Crystal  Symmetry  Case  Theory  Remark  Result
K₂Np₂S₅  Cmce  -  DFT-HSE06  -  calculated band gap 0.7 eV
CsTlBr₂  R3̄m  -  r2SCAN+rVV10  -  hole mass (in the ab plane) 2.2 m_e; hole mass (along c) 3.0 m_e
Y₂Mn₂GeSiC  Cm  -  DFT-r2SCAN  -  states at the Fermi level 0.44 per eV per atom
La6P2TeSe3  C2/m  -  r2SCAN+rVV10  -  elastic constant (C44) 74.6 GPa; elastic constant (C55) 31.9 GPa; elastic constant (C66) 27.3 GPa; elastic constant (C15) 22.2 GPa; elastic constant (C25) -11.2 GPa; elastic constant (C35) -8.6 GPa
ThTi2O6  C2/c  holes  HSE06 with spin–orbit coupling  -  highest power factor over relaxation time (300 K) 17 ×10¹⁰ W/(m K² s); highest power factor over relaxation time (600 K) 25 ×10¹⁰ W/(m K² s); highest power factor over relaxation time (900 K) 27 ×10¹⁰ W/(m K² s)
Nb12WO33  C2  -  DFT-r2SCAN  -  elastic constant (C46) 2.3 GPa
hübnerite (MnWO₄)  -  -  r2SCAN+U  -  electron density of states mass 4.9 m_e; effective density of conduction states at 300 K 2.7e+20 per cm³; distance to the next conduction band of its spin 0.03 eV; hole mass 5.1 m_e; hole density of states mass 8.7 m_e; effective density of valence states at 300 K 6.5e+20 per cm³
Ga₄SnO₈  C2/m  holes in the valence band  HSE06 with spin–orbit coupling  -  Seebeck coefficient at 600 K (doping 1e+18 per cm³) 777 μV/K; Seebeck coefficient at 600 K (doping 1e+19 per cm³) 579 μV/K; Seebeck coefficient at 600 K (doping 1e+20 per cm³) 380 μV/K; Seebeck coefficient at 600 K (doping 1e+21 per cm³) 182 μV/K
BaGe₆N₈  Imm2  -  DFT-r2SCAN  -  elastic constant (C44) 56.7 GPa; elastic constant (C55) 101 GPa; elastic constant (C66) 64.4 GPa
amorphous O-Zr-Al (18.2 at.% Zr and 18.2 at.% Al, balance O)  -  boron interstitial defect  DFT-HSE06  this method missed its lab check; a learned potential made the glass  standard deviation over sites of the vertical level above valence band (charge +1 to +2) 0.38 eV
Pt₄Si  P4/nmm  -  DFT-PBEsol  -  density of states within about 0.2 eV of the Fermi level 0.595 states/eV per atom
NaSrBO₃  P2₁/c  at 300 K  DFT-r2SCAN  -  frequency below which heat is carried (50%) 70 cm-1; frequency below which heat is carried (90%) 253 cm-1
KYTe₂  R3̄m  -  r2SCAN+rVV10  -  nearest neighbours (Y–Te) 3.10 Å; nearest neighbours (K–Te) 3.48 Å
CsRbCa₂Bi₂  P4mm  -  r2SCAN+rVV10  -  nearest neighbours (Ca–Bi) 3.22 Å; nearest neighbours (Cs–Bi) 3.84 Å; nearest neighbours (Rb–Bi) 3.86 Å
Mn₃CrS₆ (101̄0)  R3̄  top layer Mn₃CrS₆, then Mn₃CrS₆  DFT-r2SCAN  -  moment within spheres of topmost atoms (Cr) 2.76 μB
NH₄Zr₂(PO₄)₃  R3c  -  DFT-r2SCAN  -  hole mass (in the ab plane) 2.4 m_e; hole mass (along c) 6.3 m_e
Bi₃SeS₃  P2₁/m  free carriers (electrons)  HSE06 with spin–orbit coupling  -  Seebeck coefficient at 600 K (doping 1e+18 per cm³) -5 μV/K; Seebeck coefficient at 600 K (doping 1e+19 per cm³) -4 μV/K; Seebeck coefficient at 600 K (doping 1e+20 per cm³) -4 μV/K; Seebeck coefficient at 600 K (doping 1e+21 per cm³) 1 μV/K
PtCu₄Zn₅  P4/mmm  -  DFT-r2SCAN  -  wavelength (dip in reflectance) 460 nm; reflectance (dip in reflectance) 35 %
ordered SrMg₀.₅Zn₀.₅  R3m  -  DFT-HSE06  -  volume 39 Å³ per atom
half-Heusler ScNiSb  F-43m  electrons  HSE06 with spin–orbit coupling  -  Seebeck coefficient at 900 K (doping 1e+18 per cm³) 11 μV/K; Seebeck coefficient at 900 K (doping 1e+19 per cm³) -71 μV/K; Seebeck coefficient at 900 K (doping 1e+20 per cm³) -283 μV/K; Seebeck coefficient at 900 K (doping 1e+21 per cm³) -134 μV/K
ThIBr₃  C2/m  -  r2SCAN+rVV10  -  hole density of states mass 1.9 m_e; effective density of valence states at 300 K 6.5e+19 per cm³; distance to the next valence band 0.10 eV
FeSb₃(PO₄)₄  Pm  -  r2SCAN+U  -  energy above hull 73 meV/atom; density 4.14 g/cm³; formation energy with spin-orbit coupling -2.063 eV/atom
Gd₃AlO₆  Cmc2₁  -  DFT-HSE06  -  highest vibration at Γ, without the longitudinal shift, in HSE06 746 cm⁻¹
PdAu  C2/m  -  DFT-r2SCAN  -  field gradient Vzz (Pd) -0.88 ×10²¹ V/m²; field gradient's asymmetry (Pd) 0.79; quadrupole coupling size (Pd) 14.0 MHz; highest NQR line (Pd) 3.84 MHz